{"compound": "Ba2MgPt3Ga4", "space_group": "P-4m2, No. 115", "method": "r2SCAN", "unit cell volume [Å³]": 217.9, "number of formula units Z": 1}
{"compound": "NbMo2Al", "space_group": "P4/mmm", "method": "PBEsol", "unit cell volume [Å³]": 62.55, "number of formula units Z": 1}
{"compound": "CaCo3V4O12", "space_group": "R-3", "method": "r2SCAN+U", "unit cell volume (hexagonal axes, Z = 3) [Å³]": 597.0}
{"compound": "TaMo6", "space_group": "Fmmm, No. 69", "method": "r2SCAN", "unit cell volume (28 atoms) [Å³]": 445.8}
{"compound": "Zr2CN", "space_group": "C2/m, No. 12", "method": "PET-MAD-S 1.6 (machine-learned potential)", "unit cell volume [Å³]": 201.8, "number of formula units Z": 4, "volume per atom [Å³]": 12.61}
{"compound": "GeSb2Se4", "space_group": "R3m, No. 160", "method": "LDA", "unit cell volume (hexagonal axes, 21 atoms) [Å³]": 511.8}
{"compound": "Ga4Al4Sb5As3", "space_group": "P3m1, No. 156", "method": "r2SCAN", "unit cell volume [Å³]": 427.9, "number of formula units Z": 1}
{"compound": "NbTaRuC", "space_group": "P-6m2, No. 187", "method": "r2SCAN", "unit cell volume [Å³]": 110.2, "number of atoms in the cell": 8, "volume per atom [Å³]": 13.78}
{"compound": "TiHf2PtSe8", "space_group": "P2/m, No. 10", "method": "r2SCAN+D3(BJ)", "unit cell volume [Å³]": 282.6, "number of formula units Z": 1, "volume per atom [Å³]": 23.55}
{"compound": "Sc4HfGeSi2O14", "space_group": "Cm", "method": "PBEsol", "unit cell volume [Å³]": 546.4, "number of atoms in the cell": 44}
{"compound": "Sm2CoGe2", "space_group": "C2/m, No. 12", "method": "r2SCAN", "unit cell volume (20 atoms) [Å³]": 419.0, "volume per atom [Å³]": 20.95}
{"compound": "ZnAl2S4", "space_group": "Pc, No. 7", "method": "r2SCANh", "unit cell volume [Å³]": 294.4, "number of formula units Z": 2}
{"compound": "inverse trirutile Cr2WO6", "space_group": "P4_2/mnm, No. 136", "method": "r2SCAN", "unit cell volume (Z = 2) [Å³]": 186.1}
{"compound": "ordered In0.5Ga0.25Al0.25As", "space_group": "Cm, No. 8", "method": "PET-OMAD-S (machine-learned potential)", "unit cell volume [Å³]": 408.0, "number of atoms in the cell": 16}
{"compound": "Sr3CaCl8", "space_group": "Pm-3m", "method": "PET-OMat-S (machine-learned potential)", "unit cell volume [Å³]": 339.0, "number of formula units Z": 1}
{"compound": "BaSrI2Cl2", "space_group": "R3m, No. 160", "method": "HSE12", "unit cell volume (hexagonal axes) [Å³]": 696.6, "number of formula units Z": 3, "volume per atom [Å³]": 38.70}
{"compound": "SnSi7", "space_group": "P2_1/m, No. 11", "method": "LDA", "unit cell volume [Å³]": 338.9, "number of formula units Z": 2, "volume per atom [Å³]": 21.18}
{"compound": "TaRu3", "space_group": "Pmm2", "method": "r2SCAN", "unit cell volume (Z = 1) [Å³]": 58.46, "volume per atom [Å³]": 14.62}
{"compound": "Cd6Se3TeS2", "space_group": "Cm, No. 8", "method": "Stillinger-Weber (force field)", "unit cell volume [Å³]": 663.6, "number of formula units Z": 2}
{"compound": "PrAlSi2", "space_group": "P-3m1, No. 164", "method": "r2SCAN", "unit cell volume (8 atoms) [Å³]": 169.4, "volume per atom [Å³]": 21.18}
{"compound": "Zr2Rh4FeNi", "space_group": "Cmmm, No. 65", "method": "MACE-MPA-0 (machine-learned potential)", "unit cell volume [Å³]": 244.7, "number of atoms in the cell": 16, "volume per atom [Å³]": 15.30}
{"compound": "Rb2LiAlF6", "space_group": "P4/mmm, No. 123", "method": "r2SCAN0", "unit cell volume (10 atoms) [Å³]": 134.6}
{"compound": "CuCoSnSe4", "space_group": "Imma, No. 74", "method": "PET-OMat-S (machine-learned potential)", "unit cell volume [Å³]": 596.9, "number of formula units Z": 4, "volume per atom [Å³]": 21.32}
{"compound": "SrGdCuTeSe2", "space_group": "Cmcm, No. 63", "method": "r2SCAN+rVV10", "unit cell volume [Å³]": 646.3, "number of atoms in the cell": 24}
{"compound": "Pd3PtS4", "space_group": "Fmmm, No. 69", "method": "r2SCAN+rVV10", "unit cell volume [Å³]": 594.8, "number of formula units Z": 4}
{"compound": "Li5AgAs2", "space_group": "P-6m2, No. 187", "method": "HSE06", "unit cell volume (Z = 1) [Å³]": 132.5}
{"compound": "Hg4ZnSeTe4", "space_group": "I-4m2", "method": "r2SCAN", "unit cell volume (20 atoms) [Å³]": 657.8, "volume per atom [Å³]": 32.89}
{"compound": "CaHfCo5Ni5", "space_group": "Cmm2, No. 35", "method": "LDA", "unit cell volume (24 atoms) [Å³]": 292.9, "volume per atom [Å³]": 12.21}
{"compound": "Mg2GePbP4", "space_group": "I-4, No. 82", "method": "rSCAN", "unit cell volume [Å³]": 387.5, "number of formula units Z": 2}
{"compound": "Ca3SiO", "space_group": "Imma, No. 74", "method": "MACE-MPA-0 (machine-learned potential)", "unit cell volume [Å³]": 431.0, "number of atoms in the cell": 20, "volume per atom [Å³]": 21.55}
{"compound": "CoReAs2", "space_group": "P6_3/mmc, No. 194", "method": "MACE-MPA-0 (machine-learned potential)", "unit cell volume (Z = 2) [Å³]": 119.3}
{"compound": "Ag2CuSn", "space_group": "P4/mmm, No. 123", "method": "r2SCAN", "unit cell volume (4 atoms) [Å³]": 69.21}